Computed values

V3O7 (space group P1)
functional: r2SCAN
remark: the magnetic order is undecided
largest local moment: 0.73 Bohr magnetons
magnetization: 0.09 T
energetic preference for ferromagnetism over the lowest-lying alternative ordering: 1 meV per magnetic atom

Sr3Tc2O7 (space group I4/mmm)
functional: r2SCAN+rVV10
largest local moment: 1.46 Bohr magnetons
magnetization: 0.00 T
energetic preference for ferromagnetism over the lowest-lying alternative ordering: -376 meV per magnetic atom

ZrMoI7 (space group C2/m)
functional: r2SCAN+rVV10
largest local moment: 2.17 Bohr magnetons
magnetization: 0.00 T
energetic preference for ferromagnetism over the lowest-lying alternative ordering: -243 meV per magnetic atom

SrFeO4 (space group Pnma)
functional: r2SCAN+U
largest local moment: 1.43 Bohr magnetons
magnetization: 0.00 T
energetic preference for ferromagnetism over the lowest-lying alternative ordering: -9 meV per magnetic atom

Np3Zr3Ru4Bi2 (space group P4/mmm)
functional: PBE
largest local moment: 4.32 Bohr magnetons
magnetization: 0.58 T
magnitude of the spin polarization at the Fermi level: 78 %
energetic preference for ferromagnetism over the lowest-lying alternative ordering: 1 meV per magnetic atom

CuFeBr4 (space group P-42c)
functional: r2SCAN+rVV10
largest local moment: 3.68 Bohr magnetons
magnetization: 0.00 T
energetic preference for ferromagnetism over the lowest-lying alternative ordering: -5 meV per magnetic atom

Li5Fe2O7 (space group C2/c)
functional: r2SCAN+U
largest local moment: 3.24 Bohr magnetons
magnetization: 0.00 T
energetic preference for ferromagnetism over the lowest-lying alternative ordering: -25 meV per magnetic atom

Eu2H(BO3) (space group C2/m)
functional: r2SCAN+rVV10
largest local moment: 6.63 Bohr magnetons
magnetization: 1.77 T
magnitude of the spin polarization at the Fermi level: 100 %
energetic preference for ferromagnetism over the lowest-lying alternative ordering: 12 meV per magnetic atom

zinc-blende MnS
functional: HSE06
largest local moment: 4.30 Bohr magnetons
magnetization: 0.00 T
energetic preference for ferromagnetism over the lowest-lying alternative ordering: -120 meV per magnetic atom
observed: ordered moment 5 μB (β, zinc blende, for Mn)

Mn5Co2PtAs2 (space group P42/mmc)
functional: r2SCAN
largest local moment: 3.87 Bohr magnetons
magnetization: 0.00 T
magnitude of the spin polarization at the Fermi level: 0.0 %
energetic preference for ferromagnetism over the lowest-lying alternative ordering: -154 meV per magnetic atom

Fe8H (space group I-4m2)
functional: r2SCAN
largest local moment: 2.85 Bohr magnetons
magnetization: 2.52 T
magnitude of the spin polarization at the Fermi level: 60 %
energetic preference for ferromagnetism over the lowest-lying alternative ordering: 168 meV per magnetic atom

PdRh2TiTe6 (space group P-31c)
functional: r2SCAN
largest local moment: 0.64 Bohr magnetons
magnetization: 0.05 T
magnitude of the spin polarization at the Fermi level: 14 %
energetic preference for ferromagnetism over the lowest-lying alternative ordering: 8 meV per magnetic atom

UWCN (space group Pnma)
functional: r2SCAN
remark: the magnetic order is undecided
largest local moment: 1.09 Bohr magnetons
magnetization: 0.00 T
magnitude of the spin polarization at the Fermi level: 0.0 %
energetic preference for ferromagnetism over the lowest-lying alternative ordering: -2 meV per magnetic atom

Cu2Sb-type MnZnSb
functional: PBE
largest local moment: 2.58 Bohr magnetons
magnetization: 0.54 T
magnitude of the spin polarization at the Fermi level: 43 %
energetic preference for ferromagnetism over the lowest-lying alternative ordering: 2 meV per magnetic atom

V2(PO4)F (space group I41/amd)
functional: r2SCAN
largest local moment: 2.17 Bohr magnetons
magnetization: 0.00 T
energetic preference for ferromagnetism over the lowest-lying alternative ordering: -245 meV per magnetic atom

NaMn3O6 (space group C2/m)
functional: PBE
largest local moment: 2.23 Bohr magnetons
magnetization: 0.77 T
magnitude of the spin polarization at the Fermi level: 100 %
energetic preference for ferromagnetism over the lowest-lying alternative ordering: 0.0 meV per magnetic atom

Li3Mn2(PO4)3 (space group P-1)
functional: r2SCAN+U
largest local moment: 3.39 Bohr magnetons
magnetization: 0.00 T
energetic preference for ferromagnetism over the lowest-lying alternative ordering: -2 meV per magnetic atom

BaSrCuO3 (space group Imm2)
functional: r2SCAN
largest local moment: 0.43 Bohr magnetons
magnetization: 0.00 T

Mn2CrO6 (space group C2/m)
functional: r2SCAN+rVV10
largest local moment: 2.45 Bohr magnetons
magnetization: 0.28 T
magnitude of the spin polarization at the Fermi level: 100 %
energetic preference for ferromagnetism over the lowest-lying alternative ordering: -37 meV per magnetic atom

He2CoFeF6 (space group P4/mmm)
functional: r2SCAN+U
largest local moment: 4.06 Bohr magnetons
magnetization: 0.00 T
energetic preference for ferromagnetism over the lowest-lying alternative ordering: -205 meV per magnetic atom

YbZnSi (space group P-6m2)
functional: r2SCAN
remark: the magnetic order is undecided
largest local moment: 0.26 Bohr magnetons
magnetization: 0.05 T
magnitude of the spin polarization at the Fermi level: 77 %
energetic preference for ferromagnetism over the lowest-lying alternative ordering: 1 meV per magnetic atom

FeBeB (space group Cmcm)
functional: r2SCAN
largest local moment: 1.57 Bohr magnetons
magnetization: 0.00 T
magnitude of the spin polarization at the Fermi level: 0.0 %
energetic preference for ferromagnetism over the lowest-lying alternative ordering: -31 meV per magnetic atom

URh2Pd (space group P4/mmm)
functional: r2SCAN
largest local moment: 1.29 Bohr magnetons
magnetization: 0.12 T
magnitude of the spin polarization at the Fermi level: 76 %
energetic preference for ferromagnetism over the lowest-lying alternative ordering: 8 meV per magnetic atom

Cr2TiO6 (space group P42/mnm)
functional: r2SCAN+U
largest local moment: 1.88 Bohr magnetons
magnetization: 0.53 T
magnitude of the spin polarization at the Fermi level: 100 %
energetic preference for ferromagnetism over the lowest-lying alternative ordering: 52 meV per magnetic atom